First-principles data

VASP (PBE) predicts that Ag deposited on Ag(100) at 300 K at a rate of 0.02 ML/s has a terrace barrier of 0.447 eV, a descent barrier of 0.585 eV, a log10 of the islands per cm² of 11.89, a seed left bare at 1 ML of 31.1 % and an atoms swapped into the seed of 0.0 %.